Calculated properties

Compound & Symmetry & Functional & Total magnetic moment per atom [Bohr magnetons per atom] \\
\hline
NaSc2Ti6Mo2N11 & R-3m & r2SCAN meta-GGA & 0.00 \\